{"compound": "TiAuAl", "space_group": "F-43m", "method": "MS2", "volume of the conventional unit cell [Å³]": 222.1, "number of formula units Z": 4}
{"compound": "ZnCN2", "space_group": "I-4m2", "method": "DFT (PBEsol)", "volume of the conventional unit cell (Z = 2) [Å³]": 103.6, "volume per atom [Å³]": 12.94}
{"compound": "NaTl-type LiAl", "method": "PBE+D3(BJ)", "volume of the unit cell (16 atoms) [Å³]": 243.5}
{"compound": "NiSnO3", "space_group": "R-3", "method": "r2SCAN+U", "unit cell volume (hexagonal axes) [Å³]": 334.8, "number of formula units Z": 6}
{"compound": "CoNi2Si6", "space_group": "Fmmm", "method": "DFT (PBEsol)", "cell volume V [Å³]": 458.3, "number of formula units Z": 4}
{"compound": "Co3Pt2Ni4", "space_group": "C2/m", "method": "DFT (PBEsol)", "volume of the conventional unit cell [Å³]": 208.2, "number of atoms in the cell": 18, "volume per atom [Å³]": 11.56}
{"compound": "Cd2Zn3HgS3Se3", "space_group": "Cm", "method": "r2SCAN meta-GGA", "cell volume (24 atoms) [Å³]": 577.4}
{"compound": "ScTiNi4Ga2", "space_group": "Amm2", "method": "SevenNet-0 (machine-learned potential)", "unit-cell volume [Å³]": 223.4, "number of formula units Z": 2}
{"compound": "Cu2ZnSiSe2Te2", "space_group": "C2", "method": "HSE06 hybrid DFT", "unit cell volume (Z = 2) [Å³]": 385.7}
{"compound": "Heusler Rh2MnGe", "space_group": "Fm-3m", "method": "DFT-LDA", "cell volume V (16 atoms) [Å³]": 207.8, "volume per atom [Å³]": 12.99}
{"compound": "BaY2TiO6", "space_group": "Pnma", "method": "r2SCAN+rVV10", "volume of the unit cell [Å³]": 604.4, "number of formula units Z": 4, "volume per atom [Å³]": 15.11}
{"compound": "TaO2", "space_group": "Pa-3", "method": "MACE-MPA-0 (machine-learned potential)", "unit cell volume [Å³]": 132.2, "number of atoms in the cell": 12}
{"compound": "LaTiSnO6", "space_group": "I-4", "method": "LDA+U", "unit cell volume [Å³]": 239.6, "number of atoms in the cell": 18}
{"compound": "YB2C2", "space_group": "Pbam", "method": "r2SCAN meta-GGA", "volume of the conventional unit cell (20 atoms) [Å³]": 210.4, "volume per atom [Å³]": 10.52}
{"compound": "CsRuO3", "space_group": "P63/mmc", "method": "HSE06 hybrid DFT", "unit cell volume [Å³]": 186.5, "number of atoms in the cell": 10}
{"compound": "LiGaO2", "space_group": "Cmmm", "method": "SevenNet-l3i5 (machine-learned potential)", "unit cell volume (Z = 4) [Å³]": 185.9}
{"compound": "Sc2InN3", "space_group": "P4/nmm", "method": "DFT (PBEsol)", "volume of the conventional unit cell (12 atoms) [Å³]": 140.0}
{"compound": "ordered Sn2.5Si0.5Pb2", "space_group": "R3m", "method": "rSCAN", "volume of the unit cell (hexagonal axes) [Å³]": 1086, "number of atoms in the cell": 30, "volume per atom [Å³]": 36.18}
{"compound": "Al4Ir2CoNi", "space_group": "C2/m", "method": "SevenNet-0 (machine-learned potential)", "remark": "doubtful", "unit-cell volume (16 atoms) [Å³]": 207.9, "volume per atom [Å³]": 12.99}
{"compound": "CsLaSnH", "space_group": "Cmcm", "method": "r2SCAN meta-GGA", "volume of the unit cell [Å³]": 521.4, "number of atoms in the cell": 16}
{"compound": "Si7Ge", "space_group": "P-43m", "method": "PET-OMat-S (machine-learned potential)", "unit cell volume [Å³]": 166.1, "number of formula units Z": 1}
{"compound": "Ag2BrCl", "space_group": "P4/mmm", "method": "GFN1-xTB (tight binding)", "volume of the unit cell [Å³]": 94.07, "number of formula units Z": 1}
{"compound": "MgCo6P4", "space_group": "I4/mmm", "method": "r2SCAN meta-GGA", "unit cell volume [Å³]": 257.4, "number of atoms in the cell": 22}
{"compound": "β-ErH2", "method": "r2SCAN meta-GGA", "conventional cell volume (12 atoms) [Å³]": 132.7, "volume per atom [Å³]": 11.06}